Calculated properties

Task: estimate the r2SCAN result for Ba2PdO2F2 (I4/mmm).
Answer: perceptual lightness L* 39, a* value 0.00, CIELAB yellow-blue coordinate b* -11 and C*_ab 11